First-principles data

When Ti3ZrB2S2 in P3m1, #156 is calculated with SevenNet-0 (machine-learned potential), the volume of the conventional unit cell is 112.0 Å³, the number of formula units Z is 1 and the volume per atom is 14.00 Å³.
We ran r2SCAN+rVV10 on TaInS4 in P21/c, #14 and found that its volume of the conventional unit cell (Z = 4) is 515.5 Å³ and its volume per atom is 21.48 Å³.
We ran HSE06 on InTlFr2I6 in Fm-3m, #225 and found that its volume of the conventional unit cell is 1973 Å³ and its number of formula units Z is 4.
When Al2CoMo in P4/mmm, #123 is calculated with r²SCAN (remark: not the ground state; doubtful), the volume of the conventional unit cell is 53.62 Å³ and the number of atoms in the cell is 4.
When Mn3FeS6 in R-3 is calculated with r2SCAN+rVV10, the volume of the conventional unit cell (hexagonal axes, 30 atoms) is 519.0 Å³ and the volume per atom is 17.30 Å³.
We ran PBE0 on Ba31O30(OH)Br in Cm and found that its volume of the conventional unit cell (128 atoms) is 2742 Å³ and its volume per atom is 21.42 Å³.
When PdZnIn4 in P4/mmm is calculated with PET-OMat-S (machine-learned potential), the volume of the conventional unit cell (Z = 1) is 141.3 Å³.
We ran PBEsol on PbAl2BaO6 in P4/mmm, #123 and found that its volume of the conventional unit cell (10 atoms) is 112.0 Å³ and its volume per atom is 11.20 Å³.
We ran PBEsol on AuScBaTe3 in Cmcm, #63 and found that its volume of the conventional unit cell (24 atoms) is 698.0 Å³.
We ran PBEsol on Cs2LiLaI6 in Fm-3m and found that its volume of the conventional unit cell (40 atoms) is 1732 Å³.
We ran r²SCAN on GaMgTm in P-62m, #189 and found that its volume of the conventional unit cell (9 atoms) is 194.3 Å³ and its volume per atom is 21.59 Å³.
When avicennite (thallic oxide) is calculated with PBEsol, the volume of the conventional unit cell is 1191 Å³ and the number of formula units Z is 16.
When niobium monocarbide in P-6m2, #187 is calculated with LDA, the volume of the conventional unit cell is 22.16 Å³ and the number of atoms in the cell is 2.
When Pt2Ti in Immm, #71 is calculated with r²SCAN, the volume of the conventional unit cell (Z = 2) is 91.50 Å³ and the volume per atom is 15.25 Å³.
When Pd2Ni2GeTa in P4mm, #99 is calculated with PBEsol, the volume of the conventional unit cell (6 atoms) is 84.74 Å³.
We ran PBE on CrW3B8 in P3m1, #156 and found that its volume of the conventional unit cell (12 atoms) is 106.8 Å³ and its volume per atom is 8.902 Å³.
We ran r²SCAN on SnCdPb2Se4 in P2/m, #10 and found that its volume of the conventional unit cell is 217.8 Å³ and its number of atoms in the cell is 8.
We ran MACE-MPA-0 (machine-learned potential) on ZrNi4P2 in P42/mnm and found that its volume of the conventional unit cell (14 atoms) is 174.0 Å³.
We ran r²SCAN on Ba3Au8 in Immm and found that its volume of the conventional unit cell (Z = 2) is 588.9 Å³.
We ran r²SCAN on OsRbCsO4 in I-4, #82 and found that its volume of the conventional unit cell (Z = 2) is 376.3 Å³ and its volume per atom is 26.88 Å³.
When AlInTe2 in P-6m2, #187 is calculated with MACE-MPA-0+D3(BJ) (machine-learned potential), the volume of the conventional unit cell (8 atoms) is 262.7 Å³ and the volume per atom is 32.83 Å³.
When BaAg2Ga3 in P6/mmm is calculated with LDA, the volume of the conventional unit cell (6 atoms) is 121.4 Å³.
We ran PBEsol on CoRhCaP2 in I-4m2, #119 and found that its volume of the conventional unit cell (10 atoms) is 144.8 Å³.
When RuMg2Na2H8 in Pbam, #55 is calculated with r²SCAN, the volume of the conventional unit cell (26 atoms) is 271.4 Å³.
When Ca2AlNbO6 in I4/m is calculated with HSE06, the volume of the conventional unit cell (Z = 2) is 221.0 Å³.
We ran r²SCAN on HfTi7N8 in Fm-3m and found that its volume of the conventional unit cell (64 atoms) is 625.9 Å³.
When Sn2AuPd2Ag in P-3m1, #164 is calculated with SevenNet-0 (machine-learned potential), the volume of the conventional unit cell is 112.3 Å³ and the number of atoms in the cell is 6.
We ran r2SCAN+rVV10 on Sn5InSb6 in P3m1, #156 and found that its volume of the conventional unit cell (12 atoms) is 349.7 Å³.
When BeBCN3 in Cmc21, #36 is calculated with r²SCAN, the volume of the conventional unit cell is 190.8 Å³ and the number of formula units Z is 4.
When AlSc2MnO6 in P-6m2, #187 is calculated with r²SCAN, the volume of the conventional unit cell is 106.8 Å³ and the number of formula units Z is 1.
When In5BiS2Te7 in Cm, #8 is calculated with rVV10, the volume of the conventional unit cell is 954.0 Å³ and the number of formula units Z is 2.
When CsTlO2 in R-3m is calculated with TM, the volume of the conventional unit cell (hexagonal axes, 12 atoms) is 219.1 Å³.